crystal & functional & mean atomic volume [Å³/atom] \\
\hline
Pt$_2$Ho$_2$O$_7$ pyrochlore & r2SCAN & 11.9 \\